Computed values

When K3IrBr6 [P21/c] is calculated with r2SCAN+rVV10, the calculated smallest direct gap is 2.20 eV and the calculated band gap including spin-orbit coupling is 2.00 eV.